{"compound": "B2 ZrRu", "space_group": "Pm-3m", "method": "r²SCAN, from the Fermi surface", "mean plasma energy ħω_p [eV]": 4.84}
{"compound": "C14H14I6Sn", "space_group": "Cc", "method": "DFT (LDA)", "electron effective mass [m_e]": 0.42}
{"compound": "Tl4Y3NpS8", "space_group": "R-3m", "method": "r²SCAN+rVV10 shifted to the HSE06 gap", "index of refraction at 589 nm for light polarized perpendicular to the c-axis": 2.86, "refractive index nc at 589 nm": 2.74}
{"compound": "ZnMoF6", "space_group": "C2/m", "system": "sheet, 2 layers", "method": "rVV10", "cleavage energy Ecl [J/m^2]": 0.31}
{"compound": "Fe2TiO5", "space_group": "C2/m", "system": "transition: Néel", "method": "HSE06 fit to orders", "Curie-Weiss temperature from HSE06 energy mapping [K]": -929}
{"compound": "Sr4SbTe2Br", "space_group": "I4/mmm", "method": "r²SCAN+rVV10", "E(VB) − E(VB−1) [eV]": 0.00}
{"compound": "Sc4C3", "space_group": "I-43d", "system": "Al on the C site, in the growth environment that most promotes this defect", "method": "r²SCAN with HSE06 band edges", "defect formation energy with EF halfway between the VBM and CBM [eV]": 4.16}
{"compound": "LaWO4Cl", "space_group": "Pnma", "method": "DFT (r2SCAN)", "electron effective mass along the c axis [m_e]": 0.80, "b-axis electron effective mass [m_e]": 2.2}
{"compound": "Nd2MgTiO6", "space_group": "P2_1/c", "system": "(10-1) face", "method": "r²SCAN+rVV10", "surface energy γ [J/m^2]": 1.70}
{"compound": "Ta2Se8I", "space_group": "I422", "method": "r²SCAN+rVV10", "Ta 5d electron count per atom (filled states)": 3.9, "Se 4p electron count per atom (filled states)": 4.1, "barycentre of the filled part of the Se 4p band referenced to the Fermi energy [eV]": -3.72, "I 5p electron count per atom (filled states)": 5.3, "barycentre of the filled part of the I 5p band referenced to the Fermi energy [eV]": -1.81}
{"compound": "SrLaFeO4", "space_group": "I4mm", "method": "r²SCAN+U", "shear modulus of elasticity [GPa]": 77.0, "Young's modulus E [GPa]": 198, "Poisson's ratio ν": 0.28, "density [g/cc]": 6.04, "hydrostatic bulk modulus [GPa]": 150, "universal anisotropy index A^U": 0.06}
{"compound": "W3As4", "space_group": "I4/mmm", "method": "DFT-PBEsol", "mean atomic volume [Å³/atom]": 15.8}
{"compound": "YCrF5", "space_group": "P2_1/c", "method": "r²SCAN+U shifted to the HSE06 gap", "static refractive index n(0)": 1.43, "optical permittivity ε_opt": 2.05, "refractive index at 589 nm": 1.44, "optical birefringence (λ → ∞)": 0.008, "double refraction for 589 nm light": 0.008, "Vd": 68}
{"compound": "film of aluminum(111) on yttrium oxyfluoride (0001)", "method": "r²SCAN+rVV10", "shortest interatomic distance across the interface [Å]": 1.92, "dipole-induced potential shift at the interface [eV]": 0.87}
{"compound": "NaCd2GaTe4", "space_group": "I-42m", "method": "hybrid DFT (HSE06)", "computed minimum direct energy gap [eV]": 1.79, "computed electronic band gap Eg with SOC included [eV]": 1.55, "computed Eg^dir (with SOC) [eV]": 1.55}
{"compound": "LiAu2Br5", "space_group": "P1", "method": "r²SCAN+rVV10", "nearest-neighbour Au–Br distance [Å]": 2.43, "nearest-neighbour Li–Br distance [Å]": 2.52}